Computed values

Compound, Symmetry, Functional, Remark, Result
RbSb2Se4, P-1, r2SCAN+rVV10 shifted to the HSE06 gap, -, theoretical onset above band gap 0.40 eV; onset of direct absorption at 10 per μm 2.16 eV; direct absorption at 589 nm 8.1 per μm; efficiency of an ideal solar cell 0.5 μm thick by direct absorption 17.3 %
K3NbBr2Cl6, C2/m, r2SCAN+rVV10 shifted to the HSE06 gap, -, theoretical onset above band gap 0.21 eV; onset of direct absorption at 10 per μm 3.33 eV; direct absorption at 589 nm 1.2 per μm; efficiency of an ideal solar cell 0.5 μm thick by direct absorption 16.0 %
cesium cerium magnesium chloride (Cs2CeMg3Cl12), R-3m, r2SCAN+rVV10 shifted to the HSE06 gap, -, theoretical onset above band gap 0.38 eV; onset of direct absorption at 10 per μm 3.19 eV; direct absorption at 589 nm 0.00 per μm; efficiency of an ideal solar cell 0.5 μm thick by direct absorption 9.6 %
yttrium scandium sulfide (Y3ScS6), Pnnm, r2SCAN shifted to the HSE06 gap, -, theoretical onset above band gap 0.57 eV; onset of direct absorption at 10 per μm 3.29 eV; direct absorption at 589 nm 1.7 per μm; efficiency of an ideal solar cell 0.5 μm thick by direct absorption 16.5 %
K3NpPu3Te8, R-3m, r2SCAN+rVV10 shifted to the HSE06 gap, -, theoretical onset above band gap 0.48 eV; onset of direct absorption at 10 per μm 2.29 eV; direct absorption at 589 nm 1.4 per μm; efficiency of an ideal solar cell 0.5 μm thick by direct absorption 17.5 %
sodium vanadium nitride (Na5V2N5), C2/m, r2SCAN shifted to the HSE06 gap, -, theoretical onset above band gap 0.35 eV; onset of direct absorption at 10 per μm 2.97 eV; direct absorption at 589 nm 0.00 per μm; efficiency of an ideal solar cell 0.5 μm thick by direct absorption 5.0 %
La3FeSiS7, P63, r2SCAN shifted to the HSE06 gap, -, theoretical onset above band gap 0.62 eV; onset of direct absorption at 10 per μm 2.28 eV; direct absorption at 589 nm 2.2 per μm; efficiency of an ideal solar cell 0.5 μm thick by direct absorption 18.9 %
potassium mercury cobalt chloride (KHgCoCl6), C2, r2SCAN+U+rVV10 shifted to the HSE06 gap, -, theoretical onset above band gap 0.17 eV; onset of direct absorption at 10 per μm 2.76 eV; direct absorption at 589 nm 0.00 per μm; efficiency of an ideal solar cell 0.5 μm thick by direct absorption 12.5 %
rubidium iridium fluoride (RbIrF5), C2/c, r2SCAN shifted to the HSE06 gap, -, theoretical onset above band gap 0.50 eV; onset of direct absorption at 10 per μm 3.79 eV; direct absorption at 589 nm 0.00 per μm; efficiency of an ideal solar cell 0.5 μm thick by direct absorption 5.2 %
gold hafnium fluoride (AuHfF6), I4/mmm, r2SCAN shifted to the HSE06 gap, -, theoretical onset above band gap 0.29 eV; onset of direct absorption at 10 per μm 2.67 eV; direct absorption at 589 nm 0.00 per μm; efficiency of an ideal solar cell 0.5 μm thick by direct absorption 7.8 %
UI3Br, Cmcm, r2SCAN+rVV10 shifted to the HSE06 gap, -, theoretical onset above band gap 0.44 eV; onset of direct absorption at 10 per μm 3.37 eV; direct absorption at 589 nm 0.00 per μm; efficiency of an ideal solar cell 0.5 μm thick by direct absorption 4.3 %
Na3Tb2DyTe6, C2/m, r2SCAN+rVV10 shifted to the HSE06 gap, 4f levels left out, theoretical onset above band gap 1.11 eV; onset of direct absorption at 10 per μm 2.93 eV; direct absorption at 589 nm 0.00 per μm; efficiency of an ideal solar cell 0.5 μm thick by direct absorption 3.5 %
C16H28N2O10PtS4, P-1, r2SCAN+rVV10 shifted to the HSE06 gap, -, theoretical onset above band gap 0.13 eV; onset of direct absorption at 10 per μm 2.32 eV; direct absorption at 589 nm 0.00 per μm; efficiency of an ideal solar cell 0.5 μm thick by direct absorption 15.8 %
RbKAu4As2, I-4, r2SCAN+rVV10 shifted to the HSE06 gap, -, theoretical onset above band gap 0.32 eV; onset of direct absorption at 10 per μm 1.53 eV; direct absorption at 589 nm 52 per μm; efficiency of an ideal solar cell 0.5 μm thick by direct absorption 23.8 %
Na2Mn(CO3)(PO4), P21/m, r2SCAN+U shifted to the HSE06 gap, -, theoretical onset above band gap 0.34 eV; onset of direct absorption at 10 per μm 2.70 eV; direct absorption at 589 nm 0.00 per μm; efficiency of an ideal solar cell 0.5 μm thick by direct absorption 6.5 %
Na3BaEu2BiSb2, Amm2, r2SCAN+rVV10 shifted to the HSE06 gap, -, theoretical onset above band gap 0.00 eV; onset of direct absorption at 10 per μm 1.96 eV; direct absorption at 589 nm 11 per μm; efficiency of an ideal solar cell 0.5 μm thick by direct absorption 32.6 %
strontium bismuth platinum oxide (Sr2BiPtO6), C2/m, r2SCAN shifted to the HSE06 gap, -, theoretical onset above band gap 0.15 eV; onset of direct absorption at 10 per μm 2.09 eV; efficiency of an ideal solar cell 0.5 μm thick by direct absorption 19.2 %
potassium titanium fluoride (K5Ti2F12), P1, r2SCAN+U shifted to the HSE06 gap, -, theoretical onset above band gap 0.01 eV; onset of direct absorption at 10 per μm 7.15 eV; direct absorption at 589 nm 0.00 per μm; efficiency of an ideal solar cell 0.5 μm thick by direct absorption 1.9 %
cesium cerium actinium sulfide (Cs2CeAc2S6), C2/m, r2SCAN+rVV10 shifted to the HSE06 gap, -, theoretical onset above band gap 0.17 eV; onset of direct absorption at 10 per μm 2.81 eV; direct absorption at 589 nm 0.00 per μm; efficiency of an ideal solar cell 0.5 μm thick by direct absorption 8.3 %
francium neptunium oxide (Fr2NpO3), Cmc21, r2SCAN+rVV10 shifted to the HSE06 gap, -, theoretical onset above band gap 0.01 eV; onset of direct absorption at 10 per μm 2.70 eV; direct absorption at 589 nm 0.00 per μm; efficiency of an ideal solar cell 0.5 μm thick by direct absorption 11.1 %
Nd3RuO7, Amm2, r2SCAN shifted to the HSE06 gap, 4f levels left out, theoretical onset above band gap 0.14 eV; onset of direct absorption at 10 per μm 3.06 eV; direct absorption at 589 nm 0.00 per μm; efficiency of an ideal solar cell 0.5 μm thick by direct absorption 9.1 %
magnesium indium osmium oxide (Mg2InOsO6), R3, r2SCAN shifted to the HSE06 gap, -, theoretical onset above band gap 0.22 eV; onset of direct absorption at 10 per μm 2.94 eV; direct absorption at 589 nm 0.00 per μm; efficiency of an ideal solar cell 0.5 μm thick by direct absorption 7.6 %
Sr2Ag2IrO6, C2/m, r2SCAN shifted to the HSE06 gap, -, theoretical onset above band gap 0.38 eV; onset of direct absorption at 10 per μm 1.83 eV; direct absorption at 589 nm 6.7 per μm; efficiency of an ideal solar cell 0.5 μm thick by direct absorption 24.1 %
rubidium thallium cadmium selenide (RbTlCdSe2), C2/m, r2SCAN+rVV10 shifted to the HSE06 gap, -, theoretical onset above band gap 0.50 eV; onset of direct absorption at 10 per μm 2.92 eV; direct absorption at 589 nm 0.00 per μm; efficiency of an ideal solar cell 0.5 μm thick by direct absorption 10.4 %